Calculated properties

compound & symmetry & functional & remark & result \\
\hline
orthorhombic Sc$_2$CI$_2$ & Ibam & r²SCAN+rVV10 & - & unit cell volume (Z = 4) 561.8 Å³ \\
hexagonal NbTe$_2$ (niobium(IV) telluride) & P$\bar{6}$m2 & r²SCAN+D3(BJ) & - & conventional cell volume (12 atoms) 319.8 Å³ \\
tetragonal Co$_7$Al$_4$Te$_2$ & P4mm & r²SCAN & - & unit cell volume 181.1 Å³; number of formula units Z 1 \\
orthorhombic Ra(NO$_3$)$_2$ (radium nitrate) & Pnma & r²SCAN+rVV10 & - & unit cell volume 534.2 Å³; number of formula units Z 4; volume per atom 14.84 Å³ \\
trigonal GaAl$_2$As$_3$ & P3m1 & GFN1-xTB (tight binding) & - & volume of the unit cell (Z = 1) 134.6 Å³ \\
CaZnSi5As & P-3m1 & r²SCAN & - & unit-cell volume (16 atoms) 333.0 Å³; volume per atom 20.81 Å³ \\
Hf5Ag3 & P4/mmm & r²SCAN & - & unit-cell volume (Z = 1) 160.7 Å³; volume per atom 20.09 Å³ \\
orthorhombic Nb$_2$C (niobium hemicarbide) & Pnnm & r²SCAN & - & conventional cell volume (Z = 2) 84.03 Å³ \\
In8P7N & P3m1 & GGA-PBEsol & - & conventional cell volume (Z = 1) 381.4 Å³; volume per atom 23.84 Å³ \\
tetragonal Zr$_4$NbPd$_3$ & P4/mmm & GGA-PBEsol & - & conventional cell volume (8 atoms) 147.0 Å³ \\
Laves phase CsBi$_2$ & Fd$\bar{3}$m & GGA-PBEsol & - & conventional cell volume 891.8 Å³; number of formula units Z 8 \\
elpasolite K$_2$NaInF$_6$ & - & HSE & - & unit-cell volume (40 atoms) 640.8 Å³; volume per atom 16.02 Å³ \\
orthorhombic PrRhCoTl$_4$ & Pnma & GGA-PBE & - & unit cell volume (28 atoms) 636.4 Å³ \\
CdS2O7 & P-1 & GGA-PBEsol & - & volume of the unit cell 313.6 Å³; number of formula units Z 2 \\
tetragonal MgNi$_2$Si$_2$ & I4/mmm & GGA-PBEsol & - & unit cell volume (Z = 2) 137.7 Å³ \\
Zr2CTe2 & I4/mmm & rev-vdW-DF2 & - & conventional cell volume 260.9 Å³; number of atoms in the cell 10 \\
monoclinic VB$_2$O$_4$ & C2/c & r²SCAN+U+rVV10 & - & volume of the unit cell (28 atoms) 222.9 Å³ \\
monoclinic Si$_3$C$_2$ & Cm & MEAM (force field) & doubtful: it relaxed to a cell whose proportions differ from the given one's by over 8% & volume of the conventional unit cell (Z = 4) 237.8 Å³ \\
η2-AlCu & - & GGA-PBEsol & - & unit cell volume (20 atoms) 271.1 Å³ \\
monoclinic Ni$_8$AgAu & P2/m & EAM (force field) & - & volume of the unit cell 123.9 Å³; number of atoms in the cell 10; volume per atom 12.39 Å³ \\
tetragonal SrCa$_2$Ag$_2$ & I4/mmm & r²SCAN & - & unit cell volume (10 atoms) 318.3 Å³ \\
monoclinic Ba$_3$Au$_3$In & C2/m & r²SCAN & - & volume of the unit cell (Z = 4) 909.4 Å³ \\
cubic AgAuSn & F$\bar{4}$3m & GGA-PBEsol & - & unit cell volume (Z = 4) 261.9 Å³ \\
Mg2Zn3Te5 & I-4m2 & PET-OMAD-S (machine-learned potential) & - & unit cell volume (20 atoms) 601.0 Å³ \\
orthorhombic Ti$_2$VC$_3$ & Immm & PET-OMat-S (machine-learned potential) & - & conventional cell volume 117.1 Å³; number of atoms in the cell 12 \\
PdTeI6 & C2/m & r²SCAN+rVV10 & - & unit-cell volume (16 atoms) 631.8 Å³ \\
monoclinic NaICl$_2$ & C2/c & r²SCAN+D4 & - & unit cell volume 476.3 Å³; number of atoms in the cell 16; volume per atom 29.77 Å³ \\
NaCaAs & P-62m & r²SCAN & - & unit-cell volume (Z = 3) 218.1 Å³ \\
monoclinic Mo$_4$S$_7$Se & Cm & GFN1-xTB (tight binding) & doubtful: it relaxed to a cell whose proportions differ from the given one's by over 8% & unit cell volume 436.9 Å³; number of formula units Z 2; volume per atom 18.20 Å³ \\
hexagonal Ti$_3$Sn & - & HSE & - & conventional cell volume (Z = 2) 141.0 Å³ \\
ilmenite-type cadmium metagermanate & - & r²SCAN & - & unit cell volume (hexagonal axes) 339.6 Å³; number of formula units Z 6; volume per atom 11.32 Å³ \\
NaInTe2 & I-42d & r²SCANh & - & cell volume 609.7 Å³; number of atoms in the cell 16; volume per atom 38.10 Å³ \\